When ordered HfSe1.5S1.5 in Pm, monoclinic is calculated with r2SCAN+rVV10, the modulus of rigidity (G) is 23 GPa and the tensile modulus is 58 GPa.
We ran r2SCAN+rVV10 on CoOs(NH3)6(SCN)6 in P-1, triclinic and found that its modulus of rigidity (G) is 6.7 GPa, its tensile modulus is 18.3 GPa, its Poisson's coefficient ν is 0.36, its density ρ is 2.31 g/cm³, its modulus of hydrostatic compression is 21.9 GPa and its universal anisotropy index A^U is 1.5.
When Ca2Pt2Al3 in C2/m, monoclinic is calculated with DFT (r2SCAN), the modulus of rigidity (G) is 47.9 GPa, the tensile modulus is 120 GPa, the Poisson's coefficient ν is 0.25, the density ρ is 6.48 g/cm³, the modulus of hydrostatic compression is 75.9 GPa and the universal anisotropy index A^U is 1.3.
We ran DFT (r2SCAN) on MnPd8Te2 in C2/m, monoclinic and found that its modulus of rigidity (G) is 31.4 GPa, its tensile modulus is 86.0 GPa, its Poisson's coefficient ν is 0.37, its density ρ is 10.4 g/cm³, its modulus of hydrostatic compression is 98.2 GPa and its universal anisotropy index A^U is 1.6.
We ran DFT (r2SCAN) on Ti4Ta2C5 in C2/m, monoclinic and found that its modulus of rigidity (G) is 171 GPa and its tensile modulus is 411 GPa.
When La6Ga2ON in Fm-3m, cubic is calculated with r2SCAN+rVV10, the modulus of rigidity (G) is 43.5 GPa, the tensile modulus is 109 GPa, the Poisson's coefficient ν is 0.25, the density ρ is 6.60 g/cm³, the modulus of hydrostatic compression is 73.5 GPa and the universal anisotropy index A^U is 0.16.
When Ba2AlV2F11 in P32 is calculated with r2SCAN+U, the modulus of rigidity (G) is 23.2 GPa, the tensile modulus is 61.4 GPa, the Poisson's coefficient ν is 0.32, the density ρ is 4.57 g/cm³, the modulus of hydrostatic compression is 53.8 GPa and the universal anisotropy index A^U is 0.84.
When V2Al3 in C2/m, monoclinic is calculated with DFT (r2SCAN), the modulus of rigidity (G) is 95.9 GPa, the tensile modulus is 234 GPa, the Poisson's coefficient ν is 0.22, the density ρ is 4.24 g/cm³, the modulus of hydrostatic compression is 140 GPa and the universal anisotropy index A^U is 1.3.